Calculated properties

Formula  Space group  Functional  Result
GaAu14Sb  Amm2  r²SCAN  ω_p 5.43 eV; RMS Fermi velocity 8.50 ×10⁵ m/s; interconnect figure of merit ρλ 15.3 ×10⁻¹⁶ Ω m²; lowest plasma frequency ω_p 5.34 eV; ω_p,max 5.51 eV; ρλ along the most favorable axis 14.8 ×10⁻¹⁶ Ω m²
TlCe3  Pm-3m  r²SCAN  ω_p 1.57 eV; RMS Fermi velocity 1.12 ×10⁵ m/s; interconnect figure of merit ρλ 31.9 ×10⁻¹⁶ Ω m²; transport spin polarisation -37 %
CrFeGe2  P21  r²SCAN  ω_p 2.11 eV; RMS Fermi velocity 2.92 ×10⁵ m/s; interconnect figure of merit ρλ 34.6 ×10⁻¹⁶ Ω m²; lowest plasma frequency ω_p 1.88 eV; ω_p,max 2.29 eV; ρλ along the most favorable axis 30.2 ×10⁻¹⁶ Ω m²
FeLaGeSi  P21/m  r²SCAN  ω_p 1.94 eV; RMS Fermi velocity 2.76 ×10⁵ m/s; interconnect figure of merit ρλ 39.2 ×10⁻¹⁶ Ω m²; lowest plasma frequency ω_p 1.68 eV; ω_p,max 2.21 eV; ρλ along the most favorable axis 31.7 ×10⁻¹⁶ Ω m²